First-principles data

Crystal & Space group & Functional & Result \\
\hline
monoclinic HgZn$_{4}$S$_{2}$Te$_{3}$ & No. 8 & PET-OMat-S (machine-learned potential) & unit cell volume 533.7 Å³; number of formula units Z 2 \\
B2 PdTi & Pm-3m & PBE & unit cell volume 32.01 Å³; number of formula units Z 1 \\
tetragonal InGa$_{3}$P$_{4}$ & No. 115 & LDA & unit cell volume 169.1 Å³; number of formula units Z 1; volume per atom 21.14 Å³ \\
rhombohedral InScN$_{2}$ & No. 160 & PET-OMat-S (machine-learned potential) & unit cell volume (hexagonal axes) 184.4 Å³; number of atoms in the cell 12 \\
SrCa2AsN & Pnma & r²SCAN & unit cell volume (Z = 4) 460.6 Å³ \\
alpha-SrTa$_{2}$O$_{6}$ & - & revTPSS & unit cell volume (36 atoms) 477.7 Å³ \\
hexagonal In$_{2}$Ta$_{4}$N$_{3}$ & No. 187 & HSEsol & unit cell volume (9 atoms) 122.9 Å³ \\
hexagonal Zr$_{3}$PtRh$_{2}$Zn$_{3}$ & No. 189 & PET-OMat-S (machine-learned potential) & unit cell volume (9 atoms) 155.7 Å³; volume per atom 17.30 Å³ \\
tetragonal Zr$_{4}$CoPt & No. 124 & r²SCAN & unit cell volume (12 atoms) 231.5 Å³ \\
tetragonal Y$_{4}$AlP$_{5}$ & No. 87 & PBEsol & unit cell volume 419.8 Å³; number of formula units Z 2 \\
monoclinic Li$_{2}$VOF$_{4}$ & No. 9 & r2SCAN+U & unit cell volume 353.3 Å³; number of formula units Z 4 \\
rhombohedral Bi$_{2}$FeGaO$_{6}$ & No. 146 & r2SCAN+U & unit cell volume (hexagonal axes, 30 atoms) 371.4 Å³; volume per atom 12.38 Å³ \\
cubic Au$_{2}$Ge & No. 225 & AM05 & unit cell volume 226.2 Å³; number of atoms in the cell 12; volume per atom 18.85 Å³ \\
rhombohedral Al$_{2}$CO & No. 160 & SevenNet-l3i5 (machine-learned potential) & unit cell volume (hexagonal axes, 12 atoms) 141.0 Å³; volume per atom 11.75 Å³ \\
Ti$_{2}$AlC MAX phase & - & r²SCAN & unit cell volume (8 atoms) 110.9 Å³ \\
Cs2Cu2HfSe4 & P1 & HSE06 & unit cell volume (Z = 2) 560.6 Å³ \\